Simulation summary

Compound & Space group & Theory & Result \\
\hline
ZnCr$_4$Se$_8$ & F$\bar{4}$3m & DFT (r2SCAN) & formation energy relative to the convex hull 22 meV per atom; E$_{coh}$ 3.51 eV per atom; total DOS at the Fermi energy 0.14 per eV per atom; bare Sommerfeld coefficient 4.4 mJ/(mol K²); density 5.45 g/cm³ \\
Y$_6$NiRu$_5$ & Immm & DFT (r2SCAN) & formation energy relative to the convex hull 22 meV per atom; E$_{coh}$ 5.39 eV per atom; total DOS at the Fermi energy 0.53 per eV per atom; bare Sommerfeld coefficient 15.1 mJ/(mol K²); density 7.80 g/cm³ \\
HfZn$_3$ & P6$_3$/mmc & DFT (r2SCAN) & formation energy relative to the convex hull 8 meV per atom; E$_{coh}$ 2.93 eV per atom; total DOS at the Fermi energy 0.45 per eV per atom; bare Sommerfeld coefficient 4.20 mJ/(mol K²); density 9.94 g/cm³; DFT+SOC formation energy -0.232 eV per atom \\
SrCaCd2Pb2 & P3m1 & DFT (r2SCAN) & formation energy relative to the convex hull 2 meV per atom; E$_{coh}$ 2.48 eV per atom; total DOS at the Fermi energy 0.09 per eV per atom; bare Sommerfeld coefficient 1.32 mJ/(mol K²); density 7.28 g/cm³; DFT+SOC formation energy -0.554 eV per atom \\
ScMnRu2 & P4/mmm & DFT (r2SCAN) & formation energy relative to the convex hull 19 meV per atom; E$_{coh}$ 5.29 eV per atom; total DOS at the Fermi energy 0.69 per eV per atom; bare Sommerfeld coefficient 6.48 mJ/(mol K²); density 8.48 g/cm³ \\
PdAu$_3$In$_3$Sn$_3$ & P3m1 & DFT (r2SCAN) & formation energy relative to the convex hull 17 meV per atom; E$_{coh}$ 3.40 eV per atom; total DOS at the Fermi energy 0.34 per eV per atom; bare Sommerfeld coefficient 8.1 mJ/(mol K²); density 10.12 g/cm³; DFT+SOC formation energy -0.278 eV per atom \\
Ga$_2$Al$_3$ & R$\bar{3}$m & DFT (r2SCAN) & formation energy relative to the convex hull 73 meV per atom; E$_{coh}$ 3.22 eV per atom; total DOS at the Fermi energy 0.40 per eV per atom; bare Sommerfeld coefficient 4.70 mJ/(mol K²); density 4.46 g/cm³ \\
La2Y4Ge3O2 & I4/mmm & DFT (r2SCAN) & formation energy relative to the convex hull 34 meV per atom; E$_{coh}$ 5.58 eV per atom; total DOS at the Fermi energy 0.44 per eV per atom; bare Sommerfeld coefficient 11.3 mJ/(mol K²); density 5.72 g/cm³ \\
Ca$_4$Au$_3$As & I4/mmm & DFT (r2SCAN) & formation energy relative to the convex hull 60 meV per atom; E$_{coh}$ 3.63 eV per atom; total DOS at the Fermi energy 0.45 per eV per atom; bare Sommerfeld coefficient 8.40 mJ/(mol K²); density 7.31 g/cm³; DFT+SOC formation energy -0.943 eV per atom \\
UNi2SiC & Cmcm & DFT (r2SCAN) & formation energy relative to the convex hull 3 meV per atom; E$_{coh}$ 5.89 eV per atom; total DOS at the Fermi energy 0.73 per eV per atom; bare Sommerfeld coefficient 8.55 mJ/(mol K²); density 10.03 g/cm³; DFT+SOC formation energy -0.497 eV per atom \\
Ca$_2$Pd$_5$SnGe$_2$ & P4/mbm & DFT (r2SCAN) & formation energy relative to the convex hull 80 meV per atom; E$_{coh}$ 4.23 eV per atom; total DOS at the Fermi energy 0.42 per eV per atom; bare Sommerfeld coefficient 9.8 mJ/(mol K²); density 7.89 g/cm³; DFT+SOC formation energy -0.658 eV per atom \\
LaNiAs & P$\bar{6}$m2 & DFT (r2SCAN) & formation energy relative to the convex hull 52 meV per atom; E$_{coh}$ 4.99 eV per atom; total DOS at the Fermi energy 0.32 per eV per atom; bare Sommerfeld coefficient 2.28 mJ/(mol K²); density 7.34 g/cm³ \\